According to GFN1-xTB (tight binding), Ga4PAs2Sb [#38] has a unit-cell volume of 396.7 Å³, a number of formula units Z of 2 and a volume per atom of 24.80 Å³. At the DFT-PBE level, Pr7Ni5In6Ge3 [#174] shows a unit cell volume of 478.0 Å³ and a number of atoms in the cell of 21. At the r2SCAN+rVV10 level, GaNF [C2/m] shows a unit cell volume (12 atoms) of 230.0 Å³. According to WC, ScPbIO6 [P312] has a conventional cell volume of 134.6 Å³, a number of formula units Z of 1 and a volume per atom of 14.95 Å³. At the r2SCAN+rVV10 level, La4GeSbN [Cmcm] shows a conventional cell volume (Z = 4) of 793.0 Å³. At the DFT (LDA) level, ordered Mg0.5Zn0.5F2 [#65] shows a volume of the conventional unit cell (12 atoms) of 129.1 Å³. According to PET-OMAD-S (machine-learned potential), Sr2CaNSb [#123] has a unit cell volume of 127.0 Å³, a number of formula units Z of 1 and a volume per atom of 25.39 Å³. At the PET-MAD-S 1.6 (machine-learned potential) level, TaNb3V4Al4 [#25] shows a cell volume of 187.7 Å³, a number of atoms in the cell of 12 and a volume per atom of 15.64 Å³.